Within LDA, MgCdZn$_{2}$ (space group No. 119) is found to have a cell volume V of 132.0 Å³ and a number of formula units Z of 2.